Computed values

* LiNbO3-type ZnGeO3 (R3c): PET-MAD-S 1.6 (machine-learned potential) conventional cell volume (hexagonal axes, Z = 6) 284.8 Å³
* BaHfAu4Al4 (No. 99): DFT (PBE) conventional cell volume 206.2 Å³, number of atoms in the cell 10
* MgTlSbCl6 (P312): PET-OMat-S (machine-learned potential) cell volume (9 atoms) 286.4 Å³
* ThRhSiH (No. 129): r2SCAN meta-GGA volume of the conventional unit cell (8 atoms) 126.0 Å³
* Ruddlesden–Popper Sr2FeO3F: DFT (PBE) conventional cell volume 200.6 Å³, number of formula units Z 2
* Sc4AsPSe2 (P2/m): r2SCAN meta-GGA unit cell volume 160.6 Å³, number of formula units Z 1, volume per atom 20.07 Å³
* Rb2AgNiF5 (No. 123): r²SCAN+U cell volume V 147.7 Å³, number of atoms in the cell 9
* defect chalcopyrite CdGa2S4 (I-4): DFT (PBEsol) unit cell volume 310.4 Å³, number of atoms in the cell 14
* AcLaTl2Se4 (No. 10): HSE12s unit cell volume 268.4 Å³, number of atoms in the cell 8, volume per atom 33.55 Å³
* TaWS4 (No. 8): optB88-vdW cell volume V 227.0 Å³, number of atoms in the cell 12, volume per atom 18.91 Å³
* Nb2CP MAX phase: r2SCAN meta-GGA conventional cell volume 109.2 Å³, number of formula units Z 2
* Pb23Sn8VTe32 (No. 8): r²SCAN+rVV10 unit cell volume 4276 Å³, number of formula units Z 2
* Ni3TeO6 (trinickel tellurate) (No. 146): r²SCAN+D3 unit cell volume (hexagonal axes, Z = 3) 307.5 Å³
* Ti2GeO5 (Imma): r²SCAN+U volume of the unit cell (Z = 20) 1915 Å³, volume per atom 11.97 Å³
* Sn2SSe3 (No. 156): rev-vdW-DF2 volume of the conventional unit cell 146.0 Å³, number of formula units Z 1
* eta-AuSn4 (No. 68): MACE-MPA-0 (machine-learned potential) cell volume 524.0 Å³, number of formula units Z 4